First-principles data

Cm5O4(SeO3)2Cl3 (C2/m) by r2SCAN → mean atomic basin volume of curium from Bader analysis 17.5 Å3, average Bader volume of Se 15.2 Å3, average Bader volume of Cl 31.5 Å3, average Bader volume of O 13.6 Å3